Simulation summary

Si with 2×10¹³ cm⁻³ Ga at +0.38% strain by effective-mass theory with HSE06 parameters and dopant level (remark: the next with an even envelope) → splitting to the next level 27.8 meV